Simulation summary

Task: estimate the r2SCAN meta-GGA result for Ca2Au4Ga3 [Cmce].
Answer: volume of the conventional unit cell (Z = 4) 710.6 Å³ and volume per atom 19.74 Å³

Q: What does HSE06+D3 give for stannous sulfide [Pnma]?
A: The volume of the conventional unit cell (8 atoms) is 184.4 Å³.

Task: estimate the r2SCAN meta-GGA result for ScPdB [Pmmm].
Answer: volume of the conventional unit cell (12 atoms) 160.8 Å³ and volume per atom 13.40 Å³

Q: What does PET-MAD-S 1.6 (machine-learned potential) give for Mg2Cu6B [Fm-3m]?
A: The volume of the conventional unit cell is 448.8 Å³ and the number of atoms in the cell is 36.

Task: estimate the HSE06 hybrid DFT result for NiCoSe2 [R-3m].
Answer: volume of the conventional unit cell (hexagonal axes) 230.0 Å³ and number of atoms in the cell 12

Task: estimate the r2SCAN meta-GGA result for Rb3NaAu2BiSb [Pm].
Answer: volume of the conventional unit cell (8 atoms) 286.8 Å³ and volume per atom 35.85 Å³

Q: What does DFT (PBEsol) give for β-cobalt monoaluminide?
A: The volume of the conventional unit cell (Z = 1) is 22.49 Å³.

Q: What does MACE-MPA-0 (machine-learned potential) give for TaVMoC2 [R3m]?
A: The volume of the conventional unit cell (hexagonal axes) is 172.5 Å³ and the number of formula units Z is 3.

Task: estimate the HSE06 hybrid DFT result for Sb3GaAlN5 [R3m].
Answer: volume of the conventional unit cell (hexagonal axes, 30 atoms) 452.1 Å³

Q: What does DFT (PBEsol) give for K5LiSb2 [R-3m]?
A: The volume of the conventional unit cell (hexagonal axes) is 881.1 Å³, the number of formula units Z is 3 and the volume per atom is 36.71 Å³.

Q: What does r2SCAN+rVV10 give for Na5InC12(BH4)2 [P3m1]?
A: The volume of the conventional unit cell is 619.4 Å³, the number of atoms in the cell is 56 and the volume per atom is 11.06 Å³.

Task: estimate the r2SCAN+D3(BJ) result for ZrSn2S4Se2 [P3m1].
Answer: volume of the conventional unit cell (Z = 1) 214.8 Å³

Q: What does r2SCAN meta-GGA give for Ba5Pd2Au [I4/mcm]?
A: The volume of the conventional unit cell (32 atoms) is 1158 Å³ and the volume per atom is 36.19 Å³.

Q: What does DFT (PBEsol) give for BaMg2Si2O7 [C2/c]?
A: The volume of the conventional unit cell is 1256 Å³, the number of formula units Z is 8 and the volume per atom is 13.08 Å³.

Q: What does DFT (PBEsol) give for Sr4Al6O12Te [I-43m]?
A: The volume of the conventional unit cell (Z = 2) is 824.4 Å³ and the volume per atom is 17.92 Å³.

Q: What does r2SCAN+rVV10 give for Ho5Ru2Te2 [Cmce]?
A: The volume of the conventional unit cell (36 atoms) is 906.8 Å³ and the volume per atom is 25.19 Å³.